At the HSE12s level, monoclinic Fe2S3N (space group Cc, No. 9) shows a magnetic moment of 0.17 Bohr magnetons per atom.
According to r²SCAN, SnNb2O6 (space group Pmm2) has a magnetic moment of 0.00 Bohr magnetons per atom.